Calculated properties

formula  space group  theory  result
K$_{3}$Tl$_{3}$SrI$_{8}$  R-3m, #166  r2SCAN+rVV10  V$_{zz}$ at the Sr nucleus -0.098 ×10²¹ V/m²; asymmetry parameter of the electric field gradient at Sr 0.00; Sr quadrupolar coupling magnitude 0.723 MHz; highest Sr NQR frequency 0.120 MHz
RbNaThSe$_{3}$  P2$_{1}$/m, #11  r2SCAN+rVV10  V$_{zz}$ at the Rb nucleus -4.59 ×10²¹ V/m²; asymmetry parameter of the electric field gradient at Rb 0.26; Rb quadrupolar coupling magnitude 14.8 MHz; highest Rb NQR frequency 7.49 MHz; V$_{zz}$ at the Na nucleus 0.28 ×10²¹ V/m²; asymmetry parameter of the electric field gradient at Na 1
CsAgB$_{2}$Br$_{8}$  P-3, #147  r2SCAN+rVV10  V$_{zz}$ at the B nucleus -0.103 ×10²¹ V/m²; asymmetry parameter of the electric field gradient at B 0.00; B quadrupolar coupling magnitude 0.101 MHz; highest B NQR frequency 0.051 MHz
Hg$_{3}$CrO$_{4}$S$_{2}$  P2$_{1}$/c, #14  DFT (r2SCAN)  V$_{zz}$ at the Cr nucleus -1.32 ×10²¹ V/m²; asymmetry parameter of the electric field gradient at Cr 0.36; Cr quadrupolar coupling magnitude 4.78 MHz; highest Cr NQR frequency 2.44 MHz
CaPd$_{3}$Bi  Imma, #74  DFT (r2SCAN)  V$_{zz}$ at the Ca nucleus -1.91 ×10²¹ V/m²; asymmetry parameter of the electric field gradient at Ca 0.70; Ca quadrupolar coupling magnitude 1.88 MHz; highest Ca NQR frequency 0.383 MHz; V$_{zz}$ at the Bi nucleus 33.9 ×10²¹ V/m²; asymmetry parameter of the electric field gradient at Bi 0.42
Sr$_{4}$Te$_{3}$I$_{2}$  C2/m, #12  r2SCAN+rVV10  V$_{zz}$ at the I nucleus 6.97 ×10²¹ V/m²; asymmetry parameter of the electric field gradient at I 0.20; I quadrupolar coupling magnitude 116 MHz; highest I NQR frequency 34.5 MHz
Sc$_{6}$Cu$_{7}$Zn$_{16}$  Fm-3m, #225  DFT (r2SCAN)  V$_{zz}$ at the Sc nucleus 3.11 ×10²¹ V/m²; asymmetry parameter of the electric field gradient at Sc 0.00; Sc quadrupolar coupling magnitude 16.6 MHz; highest Sc NQR frequency 3.55 MHz
La$_{2}$Ir$_{3}$AgGe$_{4}$  P-4m2, #115  DFT (r2SCAN)  V$_{zz}$ at the La nucleus 5.15 ×10²¹ V/m²; asymmetry parameter of the electric field gradient at La 0.88; La quadrupolar coupling magnitude 25.6 MHz; highest La NQR frequency 5.03 MHz; V$_{zz}$ at the Ag nucleus 7.21 ×10²¹ V/m²; asymmetry parameter of the electric field gradient at Ag 0.00
Pd$_{2}$Pt$_{5}$Sb  Pbam, #55  DFT (r2SCAN)  V$_{zz}$ at the Pd nucleus -4.74 ×10²¹ V/m²; asymmetry parameter of the electric field gradient at Pd 0.18; Pd quadrupolar coupling magnitude 75.6 MHz; highest Pd NQR frequency 22.5 MHz; V$_{zz}$ at the Sb nucleus -5.38 ×10²¹ V/m²; asymmetry parameter of the electric field gradient at Sb 0.66
MgFe2(PO4)2(OH)2·8H2O  P-1  r2SCAN+U  V$_{zz}$ at the Mg nucleus 0.64 ×10²¹ V/m²; asymmetry parameter of the electric field gradient at Mg 0.47; Mg quadrupolar coupling magnitude 3.10 MHz; highest Mg NQR frequency 0.894 MHz; V$_{zz}$ at the P nucleus -1.06 ×10²¹ V/m²; asymmetry parameter of the electric field gradient at P 0.70
AgHgSF  Pmma, #51  DFT (r2SCAN)  V$_{zz}$ at the Ag nucleus -8.99 ×10²¹ V/m²; asymmetry parameter of the electric field gradient at Ag 0.20; V$_{zz}$ at the S nucleus -8.92 ×10²¹ V/m²; asymmetry parameter of the electric field gradient at S 0.30; S quadrupolar coupling magnitude 15.0 MHz; highest S NQR frequency 7.60 MHz
NiInTeO$_{6}$  P4$_{2}$nm, #102  r2SCAN+U  V$_{zz}$ at the Ni nucleus -9.33 ×10²¹ V/m²; asymmetry parameter of the electric field gradient at Ni 0.07; Ni quadrupolar coupling magnitude 36.5 MHz; highest Ni NQR frequency 18.3 MHz; V$_{zz}$ at the In nucleus -7.13 ×10²¹ V/m²; asymmetry parameter of the electric field gradient at In 0.28
Cu$_{4}$TeSe$_{2}$S  I-4, #82  DFT (r2SCAN)  V$_{zz}$ at the Cu nucleus 3.85 ×10²¹ V/m²; asymmetry parameter of the electric field gradient at Cu 0.66; Cu quadrupolar coupling magnitude 20.5 MHz; highest Cu NQR frequency 11.0 MHz; V$_{zz}$ at the Te nucleus -4.97 ×10²¹ V/m²; asymmetry parameter of the electric field gradient at Te 0.00
chalcopyrite cadmium silicon diarsenide  -  DFT (r2SCAN)  V$_{zz}$ at the Cd nucleus 5.90 ×10²¹ V/m²; asymmetry parameter of the electric field gradient at Cd 0.00; V$_{zz}$ at the Si nucleus 0.069 ×10²¹ V/m²; asymmetry parameter of the electric field gradient at Si 0.00; V$_{zz}$ at the As nucleus -13.3 ×10²¹ V/m²; asymmetry parameter of the electric field gradient at As 0.80
ZnAl$_{4}$As$_{4}$Se  R3m, #160  DFT (r2SCAN)  V$_{zz}$ at the Zn nucleus -4.68 ×10²¹ V/m²; asymmetry parameter of the electric field gradient at Zn 0.00; Zn quadrupolar coupling magnitude 13.8 MHz; highest Zn NQR frequency 4.14 MHz; V$_{zz}$ at the Se nucleus 4.41 ×10²¹ V/m²; asymmetry parameter of the electric field gradient at Se 0.00
Ba$_{3}$CrSb$_{2}$O$_{9}$  P-3m1, #164  r2SCAN+U  V$_{zz}$ at the Cr nucleus -0.68 ×10²¹ V/m²; asymmetry parameter of the electric field gradient at Cr 0.00; Cr quadrupolar coupling magnitude 2.48 MHz; highest Cr NQR frequency 1.24 MHz; V$_{zz}$ at the Sb nucleus -1.32 ×10²¹ V/m²; asymmetry parameter of the electric field gradient at Sb 0.00
Ca$_{8}$PN$_{4}$  F-43m, #216  DFT (r2SCAN)  V$_{zz}$ at the P nucleus 0.00 ×10²¹ V/m²; V$_{zz}$ at the N nucleus -0.83 ×10²¹ V/m²; asymmetry parameter of the electric field gradient at N 0.00; N quadrupolar coupling magnitude 0.409 MHz; highest N NQR frequency 0.306 MHz
monoclinic Li3Mn2US6  C2/m  DFT (r2SCAN)  V$_{zz}$ at the Mn nucleus 0.60 ×10²¹ V/m²; asymmetry parameter of the electric field gradient at Mn 0.11; Mn quadrupolar coupling magnitude 4.75 MHz; highest Mn NQR frequency 1.42 MHz
C32H30O8S2  P-1  r2SCAN+rVV10  V$_{zz}$ at the S nucleus -27.2 ×10²¹ V/m²; asymmetry parameter of the electric field gradient at S 0.62; S quadrupolar coupling magnitude 45.6 MHz; highest S NQR frequency 24.2 MHz
CsNaTl$_{2}$Cl$_{4}$  Imma, #74  r2SCAN+rVV10  V$_{zz}$ at the Cs nucleus 6.14 ×10²¹ V/m²; asymmetry parameter of the electric field gradient at Cs 0.48; Cs quadrupolar coupling magnitude 0.509 MHz; highest Cs NQR frequency 0.107 MHz; V$_{zz}$ at the Na nucleus -0.53 ×10²¹ V/m²; asymmetry parameter of the electric field gradient at Na 0.25
C$_{6}$H$_{3}$ClN$_{2}$O$_{4}$  P2$_{1}$/c, #14  r2SCAN+rVV10  V$_{zz}$ at the Cl nucleus 35.9 ×10²¹ V/m²; asymmetry parameter of the electric field gradient at Cl 0.19; Cl quadrupolar coupling magnitude 70.9 MHz; highest Cl NQR frequency 35.7 MHz
InGaHfCl6  P312  r2SCAN+rVV10  V$_{zz}$ at the Cl nucleus 5.87 ×10²¹ V/m²; asymmetry parameter of the electric field gradient at Cl 0.82; Cl quadrupolar coupling magnitude 11.6 MHz; highest Cl NQR frequency 6.42 MHz
BaLaAgSe$_{3}$  Pnma, #62  r2SCAN+rVV10  V$_{zz}$ at the Ag nucleus 3.91 ×10²¹ V/m²; asymmetry parameter of the electric field gradient at Ag 0.32; V$_{zz}$ at the Ba nucleus -2.82 ×10²¹ V/m²; asymmetry parameter of the electric field gradient at Ba 0.65; Ba quadrupolar coupling magnitude 16.1 MHz; highest Ba NQR frequency 8.59 MHz
Zr$_{2}$CSb  P6$_{3}$/mmc, #194  DFT (r2SCAN)  V$_{zz}$ at the Zr nucleus 2.42 ×10²¹ V/m²; asymmetry parameter of the electric field gradient at Zr 0.00; Zr quadrupolar coupling magnitude 10.3 MHz; highest Zr NQR frequency 3.09 MHz; V$_{zz}$ at the C nucleus 0.09 ×10²¹ V/m²; asymmetry parameter of the electric field gradient at C 0.00